Calculated properties

monoclinic Pb₃Cs₂F₈ (space group C2/m) / r²SCAN / electron density of states mass: 0.74 m_e / effective density of conduction states at 300 K: 1.6e+19 per cm³ / distance to the next conduction band: 1.47 eV / hole mass: 3.9 m_e / hole density of states mass: 7.0 m_e / effective density of valence states at 300 K: 4.7e+20 per cm³